DFT results

When Mg₂HgSe₃ in Cc, no. 9 is calculated with r2SCAN+rVV10, harmonic, the ratio of upper to lower edge energy of the lowest-energy phonon gap with the r2SCAN meta-GGA (taken as 1 if gapless) is 1.54, the zero-point energy (ZPE) calculated with r2SCAN is 30.2 meV/atom and the vib. entropy (298 K, r2SCAN) is 229.8 J/(mol K).

We ran DFT (r2SCAN) on Sc₄MgGa₃ in R3̄m, no. 166 and found that its ΔE_hull is 48 meV/atom, its cohesive energy is 3.83 eV atom⁻¹, its Fermi-level density of states is 0.51 per eV per atom, its bare Sommerfeld coefficient is 9.68 mJ/(mol K²) and its calculated density is 4.41 g/cm³.

When MgGeP₂ in I4̄2d, no. 122 is calculated with r2SCAN, harmonic, at constant volume, the harmonic vibrational heat capacity at 298 K calculated with r2SCAN is 86.4 J/(mol K).

When La₂RhAu₃Sn₄ in P4̄m2, no. 115 is calculated with DFT (r2SCAN), the ΔE_hull is 53 meV/atom, the cohesive energy is 4.33 eV atom⁻¹, the Fermi-level density of states is 0.51 per eV per atom, the bare Sommerfeld coefficient is 12.1 mJ/(mol K²), the calculated density is 10.06 g/cm³ and the energy of formation including the spin-orbit interaction is -0.685 eV atom⁻¹.

We ran r2SCAN+rVV10 on La₃IrS₂ in I4/mmm, no. 139 and found that its ΔE_hull is 30 meV/atom, its cohesive energy is 6.27 eV atom⁻¹, its Fermi-level density of states is 0.60 per eV per atom, its bare Sommerfeld coefficient is 8.46 mJ/(mol K²), its calculated density is 7.19 g/cm³ and its energy of formation including the spin-orbit interaction is -1.847 eV atom⁻¹.

We ran r2SCAN+rVV10 on La₆AsP₂S₃ in C2/m, no. 12 and found that its ΔE_hull is 2 meV/atom, its cohesive energy is 5.92 eV atom⁻¹, its Fermi-level density of states is 0.36 per eV per atom, its bare Sommerfeld coefficient is 10.1 mJ/(mol K²) and its calculated density is 5.51 g/cm³.

We ran r2SCAN+rVV10 on K₂AgEuCl₆ in R3̄m, no. 166 and found that its ΔE_hull is 83 meV/atom, its cohesive energy is 3.50 eV atom⁻¹, its Fermi-level density of states is 0.34 per eV per atom, its bare Sommerfeld coefficient is 7.9 mJ/(mol K²) and its calculated density is 3.06 g/cm³.

We ran DFT (r2SCAN) on Zr₂Cu₄GaAl in P3̄m1, no. 164 and found that its ΔE_hull is 28 meV/atom, its cohesive energy is 4.55 eV atom⁻¹, its Fermi-level density of states is 0.38 per eV per atom, its bare Sommerfeld coefficient is 7.20 mJ/(mol K²) and its calculated density is 7.29 g/cm³.

When Mg₄Rh₇Ge₆ in Im3̄m, no. 229 is calculated with DFT (r2SCAN), the ΔE_hull is 15 meV/atom, the cohesive energy is 4.60 eV atom⁻¹, the Fermi-level density of states is 0.42 per eV per atom, the bare Sommerfeld coefficient is 16.7 mJ/(mol K²) and the calculated density is 7.91 g/cm³.

When Ba₂CoAuN in P4/mmm, no. 123 is calculated with PBEsol+DMFT, the linear specific heat coefficient γ is 28.130 mJ/(mol K²).

We ran PBEsol+DMFT on Mn2AlB2 MAB phase in Cmmm and found that its linear specific heat coefficient γ is 17.455 mJ/(mol K²).

When Sr₂AuO₃ in Immm, no. 71 is calculated with DFT (r2SCAN), the ΔE_hull is 81 meV/atom, the cohesive energy is 4.67 eV atom⁻¹, the Fermi-level density of states is 0.07 per eV per atom, the bare Sommerfeld coefficient is 1.02 mJ/(mol K²), the calculated density is 7.27 g/cm³ and the energy of formation including the spin-orbit interaction is -2.088 eV atom⁻¹.